{"formula": "MnFe2Pb3", "sg": "Cmmm", "xc": "BEEF-vdW", "volume of the unit cell [Å³]": 257.8, "number of atoms in the cell": 12, "volume per atom [Å³]": 21.48}
{"formula": "BaPdGa", "sg": "P4/nmm", "xc": "vdW-DF-C09", "volume of the unit cell [Å³]": 159.5, "number of atoms in the cell": 6, "volume per atom [Å³]": 26.58}
{"formula": "CCl3F3Si", "sg": "C2/m", "xc": "rVV10", "volume of the unit cell (32 atoms) [Å³]": 645.1}
{"formula": "RbLiCuBr4", "sg": "I-4m2", "xc": "PBEsol", "volume of the unit cell [Å³]": 477.2, "number of formula units Z": 2}
{"formula": "Ba4CoAu", "sg": "C2/m", "xc": "MACE-MPA-0 (machine-learned potential)", "volume of the unit cell (12 atoms) [Å³]": 566.2, "volume per atom [Å³]": 47.19}
{"formula": "SrGeOSe2", "sg": "P212121", "xc": "r2SCAN", "volume of the unit cell (20 atoms) [Å³]": 498.4}
{"formula": "InPdF3", "sg": "Pm-3m", "xc": "HSE06", "volume of the unit cell [Å³]": 79.04, "number of atoms in the cell": 5}
{"formula": "MnCoFe2Pt4Pd2Ni2", "sg": "Pm", "xc": "PBEsol", "volume of the unit cell [Å³]": 158.7, "number of atoms in the cell": 12}
{"formula": "BaTiAs2", "sg": "P6_3/mmc", "xc": "HISS", "volume of the unit cell [Å³]": 194.9, "number of atoms in the cell": 8}
{"formula": "Sr2CoSbO6", "sg": "I4/mmm", "xc": "r²SCAN+U", "volume of the unit cell (20 atoms) [Å³]": 248.0, "volume per atom [Å³]": 12.40}
{"formula": "BiThGeTaO8", "sg": "I-4", "xc": "r2SCAN", "volume of the unit cell (Z = 2) [Å³]": 313.2}
{"formula": "rhombohedral AgBiSe2", "sg": "R-3m", "xc": "PBE", "volume of the unit cell (hexagonal axes) [Å³]": 303.0, "number of atoms in the cell": 12}
{"formula": "HfZr2C3", "sg": "I4/mmm", "xc": "SevenNet-l3i5 (machine-learned potential)", "volume of the unit cell (Z = 2) [Å³]": 155.7, "volume per atom [Å³]": 12.97}
{"formula": "LiRhIrGa4", "sg": "P4/mmm", "xc": "r2SCAN", "volume of the unit cell (Z = 1) [Å³]": 105.1}
{"formula": "YInAl2O6", "sg": "R32", "xc": "PBEsol", "volume of the unit cell (hexagonal axes, Z = 3) [Å³]": 300.4, "volume per atom [Å³]": 10.01}
{"formula": "Mn3ScO5H", "sg": "C2/m", "xc": "r²SCAN+rVV10", "volume of the unit cell [Å³]": 462.8, "number of atoms in the cell": 40}
{"formula": "La4IrRh3Au2", "sg": "Cm", "xc": "r2SCAN", "volume of the unit cell [Å³]": 464.7, "number of atoms in the cell": 20}
{"formula": "CuO (copper(II) oxide)", "sg": "P4_2/mmc", "xc": "PBE", "volume of the unit cell [Å³]": 44.85, "number of atoms in the cell": 4}
{"formula": "CaPb4S5", "sg": "Immm", "xc": "PET-MAD-S 1.6 (machine-learned potential)", "volume of the unit cell (20 atoms) [Å³]": 523.6}
{"formula": "Fe2VF6", "sg": "P4_2/mnm", "xc": "r²SCAN+U", "volume of the unit cell [Å³]": 222.3, "number of atoms in the cell": 18}
{"formula": "TaMo2Cu2Al6", "sg": "Cm", "xc": "PET-OMat-S (machine-learned potential)", "volume of the unit cell [Å³]": 329.6, "number of atoms in the cell": 22}
{"formula": "MgTe (magnesium telluride)", "sg": "F-43m", "xc": "r²SCAN+SOC", "volume of the unit cell [Å³]": 269.9, "number of formula units Z": 4}
{"formula": "Co2Br3Cl", "sg": "P3m1", "xc": "r²SCAN+rVV10", "volume of the unit cell (6 atoms) [Å³]": 146.9}
{"formula": "Al5Zn", "sg": "Pmma", "xc": "MACE-MPA-0 (machine-learned potential)", "volume of the unit cell (12 atoms) [Å³]": 196.0}